Formula; Symmetry; Case; Method; Result
FeB-type SiTi; Pnma; under biaxial strain of +1% in the (001) plane, other dimensions fixed; DFT-PBEsol; "DOS near E_F (about ±0.2 eV) 0.302 states/eV per atom; total energy per atom referenced to zero strain 3.316 meV/atom; average in-plane normal stress (+ tensile, − compressive) 3.594 GPa"
triclinic calcium gold fluoride CaAuF₅; P1̄; -; DFT-r2SCAN; "modulus of rigidity (G) 12.1 GPa; Young's modulus 30.9 GPa; lateral contraction ratio ν 0.27; theoretical density 4.64 g/cm3; bulk modulus B 17.4 GPa; elastic anisotropy index Aᵁ 12"
monoclinic gold iridium telluride AuIrTe₄; P2/m; -; r2SCAN+rVV10; "reflectivity for light of wavelength 450 nm 48 %; reflectivity for light of wavelength 550 nm 54 %; reflectivity for light of wavelength 633 nm 53 %; reflectivity for light of wavelength 650 nm 52 %"
triclinic Ag-Au-Zn compound Ag₅Au₄Zn; P1̄; -; DFT-r2SCAN; "Ag-4d N(E_F) per eV per Ag atom 0.043; Au-5d N(E_F) per eV per Au atom 0.079; Zn-3d N(E_F) per eV per Zn atom 0.005"